## Mg6Pt5Cu [P2/m, monoclinic]
r²SCAN results
bulk modulus B: 124 GPa

## SrB2C2 [I4/mcm, tetragonal]
r²SCAN results
bulk modulus B: 135 GPa

## ordered In0.5Al0.5S [I4/mcm, tetragonal]
r²SCAN results
bulk modulus B: 41 GPa

## Zr3W2 [I4/mmm, tetragonal]
PBEsol results
bulk modulus B: 135 GPa

## CaMg2Al6O12 [P-6, hexagonal]
r²SCAN results
bulk modulus B: 217 GPa

## Y2Pt3Zn [P63/mmc, hexagonal]
r²SCAN results
bulk modulus B: 150 GPa

## Ca2LaBiO6 [R-3, rhombohedral]
PBEsol results
bulk modulus B: 112 GPa

## FeRhTeO6 [P42nm, tetragonal]
r2SCAN+U results
bulk modulus B: 218 GPa